DFT results

crystal  space group  theory  result
tetragonal NiSc3Zn2  No. 123  r2SCAN  Fermi-level DOS projected onto Sc 3d orbitals (per eV per Sc atom) 0.85; Fermi-level DOS projected onto Ni 3d orbitals (per eV per Ni atom) 0.42; Fermi-level DOS projected onto Zn 3d orbitals (per eV per Zn atom) 0.018
triclinic Pd2Pt4Sn  No. 1  r2SCAN  Fermi-level DOS projected onto Pd 4d orbitals (per eV per Pd atom) 0.83; Fermi-level DOS projected onto Pt 5d orbitals (per eV per Pt atom) 1.09; Fermi-level DOS projected onto Sn 5s orbitals (per eV per Sn atom) 0.083; Fermi-level DOS projected onto Sn 5p orbitals (per eV per Sn atom) 0.17
hexagonal Fe6HfP4  No. 187  r2SCAN  Fermi-level DOS projected onto Hf 5d orbitals (per eV per Hf atom) 0.12; Fermi-level DOS projected onto Fe 3d orbitals (per eV per Fe atom) 0.27; Fermi-level DOS projected onto P 3p orbitals (per eV per P atom) 0.035
tetragonal As2Ba3Cr2O5Sc2  No. 139  r2SCAN  Fermi-level DOS projected onto Ba 5d orbitals (per eV per Ba atom) 0.11; Fermi-level DOS projected onto Sc 3d orbitals (per eV per Sc atom) 0.020; Fermi-level DOS projected onto Cr 3d orbitals (per eV per Cr atom) 1.23; Fermi-level DOS projected onto As 4s orbitals (per eV per As atom) 0.024; Fermi-level DOS projected onto As 4p orbitals (per eV per As atom) 0.65; Fermi-level DOS projected onto O 2p orbitals (per eV per O atom) 0.018
tetragonal AlHf4Sn  No. 97  r2SCAN  Fermi-level DOS projected onto Hf 5d orbitals (per eV per Hf atom) 0.67; Fermi-level DOS projected onto Al 3p orbitals (per eV per Al atom) 0.24; Fermi-level DOS projected onto Sn 5s orbitals (per eV per Sn atom) 0.007; Fermi-level DOS projected onto Sn 5p orbitals (per eV per Sn atom) 0.12
orthorhombic Ag2PtSc3  No. 65  r2SCAN  Fermi-level DOS projected onto Sc 3d orbitals (per eV per Sc atom) 0.80; Fermi-level DOS projected onto Pt 5d orbitals (per eV per Pt atom) 0.21; Fermi-level DOS projected onto Ag 4d orbitals (per eV per Ag atom) 0.070
tetragonal AuIn3Pt12  No. 123  r2SCAN  Fermi-level DOS projected onto Pt 5d orbitals (per eV per Pt atom) 1.06; Fermi-level DOS projected onto Au 5d orbitals (per eV per Au atom) 0.43; Fermi-level DOS projected onto In 5s orbitals (per eV per In atom) 0.19; Fermi-level DOS projected onto In 5p orbitals (per eV per In atom) 0.12
tetragonal Ag2La2Sr  No. 127  r2SCAN  Fermi-level DOS projected onto Sr 4d orbitals (per eV per Sr atom) 1.08; Fermi-level DOS projected onto La 5d orbitals (per eV per La atom) 1.93; Fermi-level DOS projected onto La 4f orbitals (per eV per La atom) 0.18; Fermi-level DOS projected onto Ag 4d orbitals (per eV per Ag atom) 0.050